DFT results

crystal & symmetry & method & remark & result \\
\hline
Nd2Fe12P7 & P-6 & PBE & - & cell volume V (Z = 1) 260.2 Å³ \\
LiFeGeO$_{4}$ & Pnma & r2SCAN+U & - & cell volume V (Z = 4) 294.0 Å³ \\
Rb$_{2}$Na$_{2}$SeTe & P4mm & LDA & - & cell volume V 189.9 Å³; number of formula units Z 1; volume per atom 31.65 Å³ \\
Sr$_{2}$WReO$_{6}$ & Fm$\bar{3}$m & MACE-MPA-0 (machine-learned potential) & - & cell volume V (40 atoms) 538.7 Å³ \\
Cs$_{4}$Ag$_{2}$VPS$_{8}$ & C2 & HSE06 & - & cell volume V (Z = 2) 1041 Å³ \\
ZrNi$_{2}$Zn$_{3}$ & P6/mmm & r²SCAN & - & cell volume V 84.00 Å³; number of atoms in the cell 6 \\
LiYCu$_{4}$ & F$\bar{4}$3m & r²SCAN & - & cell volume V 357.4 Å³; number of formula units Z 4 \\
La2CdO2 & Fmmm & r2SCAN+rVV10 & - & cell volume V (Z = 4) 449.6 Å³ \\
Hf2Nb3C5 & R-3m & r²SCAN & - & cell volume V (hexagonal axes, 30 atoms) 350.4 Å³ \\
cubic Hf$_{3}$N$_{4}$ & I$\bar{4}$3d & r²SCAN & - & cell volume V (Z = 4) 301.6 Å³ \\
TaZnGaAl & I$\bar{4}$m2 & rMS-RPBEl & - & cell volume V 124.2 Å³; number of formula units Z 2 \\
FeCoNi$_{14}$ & Amm2 & EAM (force field) & - & cell volume V 351.7 Å³; number of atoms in the cell 32 \\
Gd$_{2}$Zr$_{2}$O$_{5}$Se$_{2}$ & I4/mmm & r²SCAN & - & cell volume V 389.4 Å³; number of atoms in the cell 22; volume per atom 17.70 Å³ \\
MnTe & Cmcm & MACE-MPA-0 (machine-learned potential) & doubtful: it relaxed to a cell whose proportions differ from the given one's by over 8% & cell volume V 191.3 Å³; number of atoms in the cell 8 \\
wurtzite CdTe & P63mc & PET-MAD-S 1.6 (machine-learned potential) & - & cell volume V 140.9 Å³; number of atoms in the cell 4 \\
ordered SnS$_{0.2}$Te$_{0.8}$ & Imm2 & PBEsol & - & cell volume V (20 atoms) 600.2 Å³ \\
HgZnGa$_{3}$As$_{3}$Se$_{2}$ & C2 & r2SCAN+rVV10 & - & cell volume V (Z = 4) 944.8 Å³ \\
Np & P4/nmm & CHGNet 0.3.0 (machine-learned potential) & - & cell volume V 74.00 Å³; number of atoms in the cell 4; volume per atom 18.50 Å³ \\
Ag3BrF3 & C2/m & r²SCAN & - & cell volume V 510.2 Å³; number of formula units Z 4 \\
In$_{2}$GaAlAs$_{4}$ & Pm & PBE & - & cell volume V 212.2 Å³; number of formula units Z 1 \\
Ag$_{8}$Mn$_{7}$PoF$_{48}$ & P1 & r2SCAN+U & - & cell volume V (Z = 1) 840.3 Å³ \\
Rh$_{10}$SnPb & C2/m & r2SCAN+rVV10 & - & cell volume V (Z = 2) 352.9 Å³ \\
Rb$_{5}$K$_{4}$Pt$_{2}$C$_{4}$I$_{5}$ & C2/m & r2SCAN+rVV10 & - & cell volume V 1467 Å³; number of formula units Z 2 \\
Ta$_{2}$NbSi$_{3}$C$_{6}$ & P3m1 & MACE-MPA-0 (machine-learned potential) & - & cell volume V (12 atoms) 148.5 Å³ \\